Computed values

Calculations on tetragonal NbNi$_{12}$Ge$_{3}$ (P4/mmm) with r2SCAN yield a unscreened plasma energy of free electrons of 2.08 eV, a least unscreened plasma energy over polarisations of 1.15 eV, a lowest plasmon of 18.01 eV, a plasmonic quality −ε1/ε2 at 633 nm of 0.42, a sunlight absorbed by an opaque piece of 36 % and a daylight through a 10 nm film of 18 %.